First-principles data

[r2SCAN+rVV10] Ba2Zn4Mn2As2Te5 (P-3m1, trigonal): cell volume V = 432.1 Å³, number of formula units Z = 1, volume per atom = 28.81 Å³
[r2SCAN+U] Li2Ni2PdO6 (C2/m, monoclinic): conventional cell volume = 213.0 Å³, number of atoms in the cell = 22
[PET-MAD-S 1.6+D3(BJ) (machine-learned potential)] CsCu3S2 (P-3m1): volume of the conventional unit cell (Z = 1) = 155.3 Å³, volume per atom = 25.88 Å³
[r2SCAN] Pt2NiAgAl6 (P3m1): cell volume (10 atoms) = 156.9 Å³
[TPSS] barium aluminum tantalate (P4/mmm, tetragonal): unit cell volume = 129.6 Å³, number of formula units Z = 1
[PET-OMat-S (machine-learned potential)] Li2BaBiP (I4mm): volume of the unit cell (Z = 2) = 248.9 Å³
[r2SCAN] Cu4In (I4/m, tetragonal): volume of the conventional unit cell (10 atoms) = 133.5 Å³
[r2SCAN+rVV10] Y6BiSb3Se2 (C2/m, monoclinic): volume of the unit cell (24 atoms) = 668.9 Å³
[mBEEF] WN (Pm-3m): unit-cell volume (Z = 3) = 67.83 Å³
[HSE06] tetragonal barium tungsten oxide: unit cell volume = 407.3 Å³, number of atoms in the cell = 24, volume per atom = 16.97 Å³
[r2SCAN+D4] CsTbCdSe3 (Cmcm, orthorhombic): cell volume = 758.9 Å³, number of atoms in the cell = 24
[SevenNet-l3i5 (machine-learned potential)] vacancy-ordered double perovskite cesium hexachlorotungstate(IV): unit cell volume = 1184 Å³, number of formula units Z = 4